Hg2MgTe3 (space group I-4m2)
functional: r2SCAN+D3(BJ)
CBM effective mass: 0.06 m_0

SOBr2 (space group P21/m)
functional: HSE06+D3(BJ)
CBM effective mass: 1.96 m_0

Cs2KLuSb2 (space group Ibam)
functional: r2SCAN+rVV10
CBM effective mass: 0.87 m_0

BaLiTe3Y (space group Cmcm)
functional: r2SCAN+rVV10
CBM effective mass: 0.45 m_0